Calculated properties

[r²SCAN] orthorhombic Hf3TiIn (Cmcm): Bader partial charge averaged over Hf sites = 0.21 e, Bader partial charge averaged over Ti sites = 0.53 e, Bader partial charge averaged over In sites = -1.17 e
[r²SCAN] Nb8RhSi2Sb4 (I-42m): Bader partial charge averaged over Nb sites = 0.76 e, Bader partial charge averaged over Rh sites = -0.65 e, Bader partial charge averaged over Si sites = -1.11 e, Bader partial charge averaged over Sb sites = -0.80 e
[r²SCAN+rVV10] La12Co5Ir (C2/m): Bader partial charge averaged over La sites = 0.80 e, Bader partial charge averaged over Co sites = -1.53 e, Bader partial charge averaged over Ir sites = -1.96 e
[r²SCAN] tetragonal ScPd5Zn2 (I4/mmm): Bader partial charge averaged over Sc sites = 1.68 e, Bader partial charge averaged over Pd sites = -0.52 e, Bader partial charge averaged over Zn sites = 0.47 e
[r²SCAN] Zr4CuAu (P4/mmm): Bader partial charge averaged over Cu sites = -1.28 e, Bader partial charge averaged over Au sites = -1.49 e
[r²SCAN] hexagonal ScNi2Ge (P6_3/mmc): Bader partial charge averaged over Sc sites = 1.61 e, Bader partial charge averaged over Ni sites = -0.66 e, Bader partial charge averaged over Ge sites = -0.30 e
[r²SCAN+rVV10] K2EuMgSb2 (Pmc21): Bader partial charge averaged over K sites = 0.72 e, Bader partial charge averaged over Eu sites = 1.28 e, Bader partial charge averaged over Mg sites = 1.49 e, Bader partial charge averaged over Sb sites = -2.11 e
[r²SCAN+U] monoclinic V6O7F5 (Pm): Bader partial charge averaged over V sites = 2.04 e, Bader partial charge averaged over O sites = -1.19 e, Bader partial charge averaged over F sites = -0.78 e
[r²SCAN] orthorhombic GaAl14Ge (Amm2): Bader partial charge averaged over Ga sites = -0.66 e, Bader partial charge averaged over Al sites = 0.13 e, Bader partial charge averaged over Ge sites = -1.14 e
[r²SCAN] monoclinic CaSnO3 (C2/c): Bader partial charge averaged over Ca sites = 1.61 e, Bader partial charge averaged over Sn sites = 2.59 e, Bader partial charge averaged over O sites = -1.40 e
[r²SCAN] rhombohedral Ni (R-3m): Bader partial charge averaged over Ni sites = 0.00 e
[r²SCAN+rVV10] NaInPaBr6 (P-31c): Bader partial charge averaged over Na sites = 0.88 e, Bader partial charge averaged over In sites = 0.79 e, Bader partial charge averaged over Pa sites = 2.32 e, Bader partial charge averaged over Br sites = -0.66 e